compound & symmetry & functional & formation energy [eV/atom] \\
\hline
silver indium sulfide (AgInS$_2$) & R-3m & DFT-PBEsol & -0.40 \\